DFT results

monoclinic HfO2 [P21/c], Si_{Hf}–S_{O} / PBE0 (remark: some electrons of S_O–Si_Hf(-2) may be the host's own; some electrons of Si_Hf(-2) may be the host's own; a level of S_O–Si_Hf may be missing) / binding energy (positive if they attract) (S_O(0) + Si_Hf(-2) → S_O–Si_Hf(-2)): 1.05 eV